Computed values

Q: What does r2SCAN+U give for Ra2NpO2(PO4)2 (C2/m, #12)?
A: The number of electrons in occupied 6d states per Np atom is 1.7, the neptunium 6d band centre (filled states only, valence band top at zero) is -3.61 eV, the number of electrons in occupied 5f states per Np atom is 3.7, the neptunium 5f band centre (filled states only, valence band top at zero) is -1.44 eV, the number of electrons in occupied 3p states per P atom is 1.1 and the phosphorus 3p band centre (filled states only, valence band top at zero) is -4.53 eV.

Task: estimate the r2SCAN+rVV10 result for AsI3 (P-31m, #162).
Answer: number of electrons in occupied 4s states per As atom 2.0, arsenic 4s band centre (filled states only, valence band top at zero) -9.96 eV, number of electrons in occupied 4p states per As atom 2.7, number of electrons in occupied 5p states per I atom 5.1 and iodine 5p band centre (filled states only, valence band top at zero) -1.59 eV

Task: estimate the r2SCAN+U result for Ba3AcMn2O8 (Amm2, #38).
Answer: number of electrons in occupied 5f states per Ac atom 0.4, band center ε_5f − EF of occupied Ac states -3.25 eV, number of electrons in occupied 2p states per O atom 5.1 and band center ε_2p − EF of occupied O states -2.94 eV

Q: What does r2SCAN+rVV10 give for TlAgPdBr5 (C2/c, #15)?
A: The number of electrons in occupied 6s states per Tl atom is 2.0, the band center ε_6s − EF of occupied Tl states is -4.00 eV, the number of electrons in occupied 6p states per Tl atom is 0.8, the number of electrons in occupied 4d states per Ag atom is 9.8, the band center ε_4d − EF of occupied Ag states is -2.90 eV and the number of electrons in occupied 4d states per Pd atom is 8.7.